Calculated properties

Task: estimate the HSE06 result for tetragonal HfPdCuSi2 in I-4m2.
Answer: volume 14.9 Å³/atom